First-principles data

Compound	Symmetry	Theory	Result
RbLiWO$_{4}$	I$\bar{4}$	r2SCAN meta-GGA	unit-cell volume 261.1 Å³; number of atoms in the cell 14
CaZrC$_{4}$	P$\bar{1}$	DFT (PBE)	unit-cell volume (Z = 1) 78.88 Å³; volume per atom 13.15 Å³